Calculations on Fe<sub>2</sub>La<sub>3</sub>B<sub>2</sub>N<sub>3</sub> (No. 139) with r2SCAN yield a unit cell volume (Z = 2) of 288.7 Å³. With MACE-MPA-0 (machine-learned potential), we obtain for TaWC<sub>2</sub> (No. 123) a unit cell volume of 43.20 Å³ and a number of atoms in the cell of 4. Calculations on BaIr2Cd (R-3m) with r2SCAN yield a volume of the unit cell (hexagonal axes) of 311.9 Å³ and a number of atoms in the cell of 12. Calculations on mullite-type Fe<sub>4</sub>Bi<sub>2</sub>O<sub>9</sub> with PBE+U yield a conventional cell volume of 427.5 Å³, a number of formula units Z of 2 and a volume per atom of 14.25 Å³. With PBEsol, we obtain for KLaSn2O6 (P4/mmm) a unit-cell volume of 134.0 Å³, a number of formula units Z of 1 and a volume per atom of 13.40 Å³. With PBEsol, we obtain for AgAuCs<sub>2</sub>Cl<sub>6</sub> (No. 225) a volume of the unit cell of 1048 Å³ and a number of atoms in the cell of 40. With HSE06, we obtain for IrTiGeSi (No. 99) a unit cell volume (4 atoms) of 57.19 Å³. With r2SCAN, we obtain for Sc<sub>8</sub>B<sub>8</sub>N<sub>3</sub>Cl (No. 156) a conventional cell volume of 223.8 Å³, a number of formula units Z of 1 and a volume per atom of 11.19 Å³. With PBE, we obtain for PbSb2O6-type calcium metaantimonate a cell volume (9 atoms) of 125.2 Å³. With MACE-MPA-0 (machine-learned potential), we obtain for Al6As2PSb3 (Cm) a unit cell volume (Z = 2) of 618.9 Å³ and a volume per atom of 25.79 Å³. Calculations on Sn<sub>2</sub>Ga<sub>3</sub>Fe<sub>5</sub> (No. 63) with r2SCAN yield a conventional cell volume (40 atoms) of 612.4 Å³. Calculations on MgSr<sub>2</sub>Ba (No. 123) with r2SCAN yield a unit cell volume (Z = 1) of 197.6 Å³ and a volume per atom of 49.39 Å³. Calculations on AlInO<sub>3</sub> (No. 194) with revPBE+D3(BJ) yield a unit cell volume of 110.1 Å³ and a number of formula units Z of 2. Calculations on Pd<sub>5</sub>Si<sub>2</sub>F<sub>2</sub> (No. 4) with r2SCAN yield a unit-cell volume of 1173 Å³, a number of formula units Z of 8 and a volume per atom of 16.29 Å³. With PBE, we obtain for CuSc<sub>3</sub>S<sub>3</sub>Te<sub>2</sub> (No. 189) a volume of the conventional unit cell of 298.2 Å³, a number of formula units Z of 1 and a volume per atom of 33.14 Å³. With MACE-MPA-0+D3(BJ) (machine-learned potential), we obtain for alpha-zirconium nitride bromide a unit cell volume (Z = 2) of 126.7 Å³ and a volume per atom of 21.12 Å³. Calculations on Rb2Zn3Te2Se2 (C2) with HSE06 yield a unit cell volume (Z = 2) of 545.2 Å³. Calculations on Ni<sub>5</sub>PdTe<sub>8</sub> (No. 216) with r2SCAN yield a unit cell volume (Z = 4) of 1248 Å³. Calculations on FeSn(SeO3)2 (P21) with r2SCAN+U+rVV10 yield a unit-cell volume (Z = 2) of 272.0 Å³ and a volume per atom of 13.60 Å³. With r2SCAN, we obtain for InNaLi<sub>2</sub>Cl<sub>6</sub> (No. 146) a unit cell volume (hexagonal axes, Z = 3) of 661.7 Å³. With r2SCAN, we obtain for PbNbTi<sub>2</sub> (No. 131) a volume of the conventional unit cell of 151.0 Å³, a number of formula units Z of 2 and a volume per atom of 18.88 Å³. With PBEsol, we obtain for ordered Hf<sub>2.5</sub>Ti<sub>1.5</sub>Mo<sub>3</sub> (No. 6) a unit cell volume of 241.1 Å³ and a number of atoms in the cell of 14. With MACE-MPA-0 (machine-learned potential), we obtain for GaPdMg (No. 62) (remark: doubtful: it relaxed to a cell whose proportions differ from the given one's by over 8%) a unit cell volume of 206.0 Å³, a number of formula units Z of 4 and a volume per atom of 17.17 Å³. Calculations on ReRbNCl<sub>5</sub> (No. 2) with r2SCAN+rVV10 yield a unit cell volume of 392.8 Å³, a number of formula units Z of 2 and a volume per atom of 24.55 Å³. Calculations on MoSnF<sub>5</sub> (No. 15) with r2SCAN+U yield a volume of the conventional unit cell of 425.6 Å³ and a number of atoms in the cell of 28. Calculations on AgMgLiSi (No. 216) with r2SCAN+rVV10 yield a cell volume V of 252.6 Å³, a number of formula units Z of 4 and a volume per atom of 15.79 Å³. With r2SCAN, we obtain for rock salt yttrium nitride (No. 225) a unit cell volume (8 atoms) of 117.4 Å³ and a volume per atom of 14.67 Å³. With r2SCAN+rVV10, we obtain for CaSrI<sub>3</sub> (No. 36) a volume of the unit cell (Z = 8) of 1492 Å³. Calculations on Al<sub>3</sub>Tl<sub>2</sub>Rb<sub>2</sub>F<sub>13</sub> (No. 12) with r2SCAN+rVV10 yield a unit cell volume of 595.2 Å³ and a number of atoms in the cell of 40. With r2SCAN, we obtain for CuSrGe<sub>3</sub> (No. 107) a unit cell volume (Z = 2) of 199.4 Å³. Calculations on K3Na3MnCl8 (R-3m) with r2SCAN+U+rVV10 yield a cell volume (hexagonal axes) of 1194 Å³ and a number of atoms in the cell of 45. With r2SCAN, we obtain for ZnBeCd<sub>2</sub>S<sub>3</sub>Se (No. 6) a conventional cell volume (Z = 1) of 172.9 Å³.